Computed values

alpha-quartz silicon dioxide in P3$_{1}$21, #152
functional: PET-OMAD-S (machine-learned potential)
unit-cell volume (9 atoms): 116.0 Å³

GaAlTeS2 in Cmc21
functional: MACE-MPA-0+D3(BJ) (machine-learned potential)
volume of the conventional unit cell: 458.5 Å³
number of atoms in the cell: 20

Na$_{3}$Ca$_{2}$WO$_{6}$ in C2/m, #12
functional: r2SCAN+U
volume of the unit cell: 304.6 Å³
number of atoms in the cell: 24

manganese(II) telluride in P6$_{3}$/mmc, #194
functional: LDA
conventional cell volume: 69.65 Å³
number of formula units Z: 2
volume per atom: 17.41 Å³

Tc$_{3}$Co in Pmmn, #59
functional: r2SCAN
volume of the unit cell: 107.4 Å³
number of atoms in the cell: 8
volume per atom: 13.42 Å³

GdGaI in P-3m1
functional: r2SCAN+rVV10
unit-cell volume: 174.9 Å³
number of atoms in the cell: 6

Sr$_{3}$In$_{4}$O$_{9}$ in R32, #155
functional: PBEsol+D3
cell volume V (hexagonal axes, 48 atoms): 707.6 Å³
volume per atom: 14.74 Å³

lithium metasilicate in Cmc2$_{1}$, #36
functional: HSE06
cell volume (Z = 4): 235.2 Å³